First-principles data

orthorhombic Au₂Rb₄SbP in Amm2 by r2SCAN+rVV10 shifted to the HSE06 gap => computed optical absorption onset relative to Eg 0.51 eV, energy at which direct absorption first reaches 10 per micrometre 2.38 eV, 589 nm absorption coefficient due to k-conserving transitions 0.80 per μm, maximum theoretical PV efficiency for a 0.5-micrometer-thick absorber (direct absorption only) 20.6 %
orthorhombic Rh₃Ca₂ in Immm by r2SCAN => near-Fermi-level density of states (DOS, window half-width ≈ 0.2 eV) 0.583 states/eV per atom, spin polarisation in the vicinity of the Fermi level -29.44 %, largest local magnetic moment (spin contribution) 0.533 μ_B, Drude ħω_p (rms average over x, y and z) 4.744 eV, direction-averaged ρλ 13.99 10⁻¹⁶ Ω m²
tetragonal FeRb₂SbF₆ in I4/mmm by r2SCAN+U => in-plane electron effective mass m*ab 21 mₑ, effective electron mass in the c direction 16 mₑ
tetragonal RuAc₂O₅ in I4/m by r2SCAN => CBM effective mass 1.60 mₑ